Calculated properties

Fr2PoCl6 [Fm-3m] by r2SCAN+rVV10 → occupation n_6p per Po atom 2.5, occupation n_3p per Cl atom 5.5, occupied Cl 3p band centre relative to the VBM -1.42 eV
IrNiW2 [Pmm2] by r2SCAN meta-GGA (remark: metallic, and in good metals electrons carry most of the heat) → electron thermal conductivity ke at 300 K (WF law) 44 W m-1 K-1, K/μ 2.22, compressional wave velocity 5.31 km/s, transverse speed of sound 2.81 km/s, Debye sound velocity vD 3.15 km/s, Debye characteristic temperature 388 K, minimum lattice thermal conductivity κ_min 1.0 W m-1 K-1
La3Y2Mg3 [Immm] by r2SCAN meta-GGA → (ρλ)_max (worst transport axis) 36.3 ×10⁻¹⁶ Ω m², transport spin polarization Pt -8 %
AlAuTe2 [I-42d] by AM05 → computed minimum vertical band gap 0.258 eV